Computed values

DFT-r2SCAN gives the Mg 2p core level of MgInMoO4 (space group Imma) (reference: magnesium, in space group 194) a binding energy from the valence band top of 50.36 eV, a binding energy shift of 0.86 eV, an initial state part of the shift of -1.23 eV and a screening part of the shift of 2.09 eV.
DFT-HSE06 gives the Cs 3d5/2 core level of CsCeZnS3 (space group Cmcm) a binding energy from the valence band top of 719.55 eV.